Computed values

At the MACE-MPA-0 (machine-learned potential) level, HfZrS3O (Amm2) shows a cell volume (12 atoms) of 237.0 Å³.
At the DFT-r2SCAN level, Ge2O3 (P21/c) shows a cell volume (Z = 4) of 219.1 Å³ and a volume per atom of 10.95 Å³.
At the MACE-MPA-0 (machine-learned potential) level, SiGe (P-4m2) shows a cell volume of 173.7 Å³ and a number of formula units Z of 4.
At the PBE0 level, LiLuO2 (I41/amd) shows a cell volume of 192.0 Å³ and a number of formula units Z of 4.
According to MACE-MPA-0 (machine-learned potential), Ti4HfRuC2N4 (C2) has a cell volume of 239.5 Å³ and a number of formula units Z of 2.
At the DFT-r2SCAN level, Ca5NbO6 (C2/m) shows a cell volume (Z = 2) of 315.1 Å³ and a volume per atom of 13.13 Å³.
According to HSE12+SOC, Pd2AuZn (Cmmm) has a cell volume of 121.1 Å³ and a number of atoms in the cell of 8.
According to DFT-PBEsol, MnV2N3 (Amm2) has a cell volume (Z = 2) of 100.1 Å³ and a volume per atom of 8.340 Å³.
At the vdW-DF-cx level, HfTiSn2C4 (P3m1) shows a cell volume of 123.7 Å³ and a number of formula units Z of 1.
According to DFT (LDA), Mo2Sn3Sb (Fmm2) has a cell volume (24 atoms) of 484.4 Å³.
At the r2SCAN+rVV10 level, ScTi2PtN (I4/mcm) shows a cell volume of 286.6 Å³ and a number of formula units Z of 4.
According to DFT-HSE06, Cd4Pd6SnPb (C2/m) has a cell volume of 423.5 Å³ and a number of atoms in the cell of 24.
According to optB86b-vdW, NbRh2Zn (P4/mmm) has a cell volume of 58.63 Å³, a number of formula units Z of 1 and a volume per atom of 14.66 Å³.
At the DFT-PBEsol level, OsGe2 (C2/m) shows a cell volume of 186.1 Å³, a number of atoms in the cell of 12 and a volume per atom of 15.51 Å³.
According to DFT-r2SCAN, Rh2Ir2Cu (R-3m) has a cell volume (hexagonal axes, Z = 3) of 203.8 Å³ and a volume per atom of 13.59 Å³.
According to DFT-PBEsol, ordered Ta0.5Nb0.5Rh3 (P4/mmm) has a cell volume (8 atoms) of 114.4 Å³ and a volume per atom of 14.30 Å³.
At the WC level, BaPbSO6 (P312) shows a cell volume (Z = 1) of 133.2 Å³.
At the r2SCAN+rVV10 level, Ca3H2F4 (P-3m1) shows a cell volume of 118.6 Å³ and a number of atoms in the cell of 9.
According to r2SCANh, BaTi6O13 (C2/m) has a cell volume (Z = 2) of 518.4 Å³.
According to PET-OMAD-S (machine-learned potential), WGe2 (Cmcm) has a cell volume (12 atoms) of 181.8 Å³.
At the DFT-PBE level, InGaNSb (Pmm2) shows a cell volume of 88.11 Å³, a number of atoms in the cell of 4 and a volume per atom of 22.03 Å³.
At the r2SCAN+D3(BJ) level, As2S3 (C2/m) shows a cell volume of 434.1 Å³ and a number of formula units Z of 4.
At the DFT-r2SCAN level, La3CNF2 (P21/m) shows a cell volume (Z = 2) of 257.3 Å³.
According to MACE-MPA-0 (machine-learned potential), MnRuBi4 (P2/m) has a cell volume (Z = 1) of 152.9 Å³.